DFT results

C2 Mo1 Si1 (R3m) was studied in PBEsol+DMFT, where its electronic specific heat coefficient equals 3.792 mJ/(mol K²).